When tetragonal Ni₄Cu₃Co in P4/mmm is calculated with PBEsol+DMFT, the electronic specific heat coefficient is 96.16 mJ/(mol K²). When ScRhPd2 in P4/mmm is calculated with PBEsol+DMFT, the electronic specific heat coefficient is 12.272 mJ/(mol K²). We ran PBEsol+DMFT on tetragonal PdRu₃Hf₈ in P4/mmm and found that its electronic specific heat coefficient is 28.79 mJ/(mol K²). We ran PBEsol+DMFT on B2 ruthenium monoaluminide (RuAl) and found that its electronic specific heat coefficient is 4.538 mJ/(mol K²). When tetragonal AuNi₆Pt in P4/mmm ((001) plane strained biaxially by -0.75%) is calculated with PBEsol+DMFT, the electronic specific heat coefficient is 99.52 mJ/(mol K²). When monoclinic AlMo in Cm is calculated with PBEsol+DMFT, the electronic specific heat coefficient is 4.292 mJ/(mol K²). When hexagonal Au₂Nb in P6/mmm is calculated with PBEsol+DMFT, the electronic specific heat coefficient is 2.385 mJ/(mol K²). We ran PBEsol+DMFT on tetragonal Au₃Ti₂ in P4/nmm and found that its electronic specific heat coefficient is 10.840 mJ/(mol K²). When the (001) surface of Rh4Co in C2/m (5.6 Å film) is calculated with PBEsol+DMFT, the electronic specific heat coefficient is 50.20 mJ/(mol K²). When Cs2NiRhS4 in P2/c (-3% uniaxial strain along [010]) is calculated with PBEsol+DMFT, the electronic specific heat coefficient is 29.024 mJ/(mol K²). When tetragonal ZnIr₂V in P4/mmm is calculated with PBEsol+DMFT, the electronic specific heat coefficient is 9.520 mJ/(mol K²). When V5Se4 in I4/m (on the lattice of Cr5Se4) is calculated with PBEsol+DMFT, the electronic specific heat coefficient is 18.621 mJ/(mol K²). When Rh3Ru4Ti in Pmm2 is calculated with PBEsol+DMFT, the electronic specific heat coefficient is 20.832 mJ/(mol K²). We ran PBEsol+DMFT on the (110) surface of TiFe2Ga in Fm-3m (6.1 Å film) and found that its electronic specific heat coefficient is 36.828 mJ/(mol K²). We ran PBEsol+DMFT on orthorhombic Pd₅Ta in Cmmm and found that its electronic specific heat coefficient is 6.558 mJ/(mol K²). We ran PBEsol+DMFT on tetragonal Sn₂Ga₄FeSc₂ in I4/mmm and found that its electronic specific heat coefficient is 6.219 mJ/(mol K²).